Calculated properties

SrCuBi2 (I4/mmm, No. 139); r²SCAN+rVV10; nearest neighbours (Cu–Bi): 2.71 Å; nearest neighbours (Bi–Bi): 3.24 Å; nearest neighbours (Sr–Cu): 3.41 Å
Cu2ZnGeTe4 (I-42m); HSE06 hybrid DFT; calculated least direct gap: 0.53 eV; calculated band gap with spin-orbit coupling: 0.17 eV; calculated least direct gap with spin-orbit coupling: 0.29 eV
Nb12IrPt3 (Pmmm, No. 47); r2SCAN meta-GGA; states at the Fermi level per eV per atom of its element (Nb 4d): 1.14; states at the Fermi level per eV per atom of its element (Ir 5d): 0.40; states at the Fermi level per eV per atom of its element (Pt 5d): 0.61
Sr3In7Ga2 (Cmmm); r2SCAN meta-GGA; plasma frequency: 4.19 eV; rms Fermi velocity: 6.67 ×10⁵ m/s; resistivity times mean free path: 20.0 ×10⁻¹⁶ Ω m²; lowest plasma frequency: 3.29 eV; highest plasma frequency: 4.59 eV; resistivity times mean free path along best axis: 16.5 ×10⁻¹⁶ Ω m²